Simulation summary

[r2SCAN] RuO2 [P42/mnm], dilute In solute (remark: it replaces Ru; with a chemical potential of -1.38 eV for the replaced atom): enthalpy of solution from the pure element = -1.97 eV
[r2SCAN] L12 Mn3Ir, Sn at infinite dilution (remark: it replaces Ir; with a chemical potential of -1.45 eV for the replaced atom): enthalpy of solution from the pure element = 0.31 eV
[r2SCAN] Pt2Si [I4/mmm], dilute Sb solute (remark: it replaces Si; with a chemical potential of -1.88 eV for the replaced atom): enthalpy of solution from the pure element = 0.21 eV
[r2SCAN] orthorhombic Y3Rh2Si3 [Cmcm], P at infinite dilution (remark: it replaces Si; with a chemical potential of -1.31 eV for the replaced atom): enthalpy of solution from the pure element = -2.51 eV